First-principles data

Q: What does GGA-PBE give for CsRbTiCl6 (F-43m, cubic)?
A: The volume of the unit cell (36 atoms) is 1128 Å³.

Task: estimate the Tersoff (force field) result for ZnO (R3m, rhombohedral).
Answer: volume of the unit cell (hexagonal axes) 212.3 Å³ and number of formula units Z 9